Calculated properties

Calculations on tetragonal Zr4FeGa (P4/mcc) with DFT (PBEsol) yield a cell volume (12 atoms) of 227.2 Å³ and a volume per atom of 18.94 Å³.

With DFT (PBEsol), we obtain for trigonal InYAl4N6 (P3m1) a cell volume of 148.6 Å³, a number of atoms in the cell of 12 and a volume per atom of 12.39 Å³.

Calculations on hexagonal Cu3Ga2AlO6 (P6_3/mcm) with r2SCAN+U yield a cell volume (Z = 2) of 254.2 Å³ and a volume per atom of 10.59 Å³.

Calculations on monoclinic LaSc11Al12N24 (Pm) with hybrid DFT (HSE06) yield a cell volume of 594.7 Å³ and a number of atoms in the cell of 48.

Calculations on trigonal TiTeSe (P-3m1) with DFT (r2SCAN) yield a cell volume of 154.4 Å³ and a number of atoms in the cell of 6.

With DFT (r2SCAN), we obtain for CuZnO2 (C2/m) a cell volume of 151.6 Å³, a number of atoms in the cell of 16 and a volume per atom of 9.475 Å³.

With DFT (r2SCAN), we obtain for orthorhombic CsRbPdCl4 (Pmmm) a cell volume of 246.4 Å³ and a number of formula units Z of 1.

Calculations on monoclinic Cd2SSe (C2/m) with DFT (PBE) yield a cell volume (16 atoms) of 356.5 Å³.

Calculations on hexagonal Zr6BSi2 (P-62m) with OFR2 yield a cell volume of 165.7 Å³ and a number of formula units Z of 1.

Calculations on trigonal HgZnS2 (P3m1) with DFT (PBEsol) yield a cell volume (4 atoms) of 88.80 Å³.

Calculations on trigonal CsLiAg2Te2 (P-3m1) with hybrid DFT (HSE06) yield a cell volume (6 atoms) of 178.5 Å³.

With DFT (LDA), we obtain for cubic Ag (Fm-3m) a cell volume of 64.24 Å³ and a number of atoms in the cell of 4.

Calculations on tetragonal In2PSb (P-4m2) with DFT (r2SCAN) yield a cell volume of 120.9 Å³ and a number of atoms in the cell of 4.

Calculations on cubic Mg2Sn3O8 (P4_332) with hybrid DFT (HSE06) yield a cell volume of 658.8 Å³ and a number of atoms in the cell of 52.

With DFT (LDA), we obtain for monoclinic Pt2SSe3 (P2_1/m) a cell volume of 229.3 Å³ and a number of formula units Z of 2.

With r2SCAN+rVV10, we obtain for tetragonal Ba3Sc2O5Cl2 (I4/mmm) a cell volume of 430.6 Å³, a number of formula units Z of 2 and a volume per atom of 17.94 Å³.

With DFT (r2SCAN), we obtain for orthorhombic MgNb2O5 (Cmcm) a cell volume (Z = 4) of 396.7 Å³.

Calculations on ilmenite-type ZnSiO3 (R-3) with DFT (r2SCAN) yield a cell volume (hexagonal axes, 30 atoms) of 269.9 Å³.

With DFT (PBE), we obtain for tetragonal VCu2Ge (P4/mmm) a cell volume (4 atoms) of 52.38 Å³.

With PET-OMat-S (machine-learned potential), we obtain for rhombohedral NaLiCa2Br6 (R3) a cell volume (hexagonal axes) of 912.8 Å³, a number of atoms in the cell of 30 and a volume per atom of 30.43 Å³.

With PET-MAD-S 1.6 (machine-learned potential), we obtain for SnGe (F-43m) a cell volume of 232.6 Å³ and a number of atoms in the cell of 8.

With r2SCAN+U, we obtain for TiNb2O5 (P-1) a cell volume (32 atoms) of 376.6 Å³.

With MACE-MPA-0 (machine-learned potential), we obtain for orthorhombic FeNi3Ga12 (Amm2) a cell volume (Z = 2) of 520.4 Å³ and a volume per atom of 16.26 Å³.

With DFT (r2SCAN), we obtain for trigonal BaCaPd2Ga2 (P-3m1) a cell volume of 142.7 Å³ and a number of atoms in the cell of 6.